Simulation summary

r2SCAN+rVV10 run on Te2V3 [No. 139] finished: magnetic moment = 0.17 μB/atom
HSE06 hybrid DFT run on Ca2O8Zr3 [No. 12] finished: magnetic moment = 0.00 μB/atom
r2SCANh run on AgPS [Pnma] finished: magnetic moment = 0.00 μB/atom
r2SCAN meta-GGA run on Fe8MoTi3 [No. 160] finished: magnetic moment = 1.34 μB/atom
r2SCAN+U run on Cu3NbNi4O12 [No. 204] finished: magnetic moment = 0.30 μB/atom
r2SCAN+rVV10 run on InPt2ScTe5 [No. 2] finished: magnetic moment = 0.00 μB/atom
r2SCAN meta-GGA run on Mo4O5 [No. 141] finished: magnetic moment = 0.00 μB/atom
SOGGA run on Ni3Pd [No. 166], (10-10) surface plane, 5.2 Å slab finished: magnetic moment = 0.64 μB/atom
r2SCAN+rVV10 run on Br6Na2Tc [No. 14] finished: magnetic moment = 0.00 μB/atom
r2SCAN meta-GGA run on CdCr2S3Se [No. 44] finished: magnetic moment = 0.86 μB/atom
r2SCAN+U+rVV10 run on Mn3O8Pt [No. 166] finished: magnetic moment = 0.75 μB/atom
DFT (PBEsol) run on Br6HfMn [No. 148], using the MnPtBr6 cell parameters finished: magnetic moment = 0.00 μB/atom
r2SCAN+rVV10 run on Cr2Te4V [No. 12] finished: magnetic moment = 1.29 μB/atom
r2SCAN meta-GGA run on CsPt5SbTe2 [No. 65] finished: magnetic moment = 0.00 μB/atom
r2SCAN meta-GGA run on IrO6Sr2Ti [No. 225] finished: magnetic moment = 0.10 μB/atom
r2SCAN+rVV10 run on MnNa4Pu3Se8 [No. 166] finished: magnetic moment = 1.19 μB/atom
rVV10 run on S4Se2VZr2 [No. 12] finished: magnetic moment = 0.11 μB/atom
r2SCAN meta-GGA run on Fe5MnTi6 [No. 65] finished: magnetic moment = 0.00 μB/atom
r2SCAN meta-GGA run on Al2B2Mn3 [No. 65] finished: magnetic moment = 0.00 μB/atom
r2SCAN meta-GGA run on Be4TaZr [No. 191] finished: magnetic moment = 0.00 μB/atom
r2SCAN+rVV10 run on As7HfIn24Se24 [No. 1] (remark: the magnetic order is undecided) finished: magnetic moment = 0.02 μB/atom
mBEEF run on LiSmSe2 [R-3m] finished: magnetic moment = 1.25 μB/atom
r2SCAN meta-GGA run on Au5HfSc4 [No. 123] finished: magnetic moment = 0.06 μB/atom
r2SCAN meta-GGA run on Al3Co2La [No. 63] finished: magnetic moment = 0.00 μB/atom
r2SCAN meta-GGA run on Ti6ON5 [C2/m] finished: magnetic moment = 0.00 μB/atom
r2SCAN+SOC run on BCCo2Dy [No. 107] finished: magnetic moment = 0.97 μB/atom
r2SCAN+U run on As2Ca5F10Mn2Sr [No. 166] finished: magnetic moment = 0.00 μB/atom
r2SCAN meta-GGA run on N7Ti6 [No. 148] finished: magnetic moment = 0.00 μB/atom
r2SCAN meta-GGA run on AgCr4GaS8 [No. 216] finished: magnetic moment = 0.00 μB/atom
DFT (PBEsol) run on CsCl-type TcV finished: magnetic moment = 0.00 μB/atom
DFT (PBEsol) run on L12 AlNi3 finished: magnetic moment = 0.17 μB/atom [experiment: saturation moment per atom 0.0575 μB (L12)]
r2SCAN meta-GGA run on CuCN2 [Cmcm] finished: magnetic moment = 0.00 μB/atom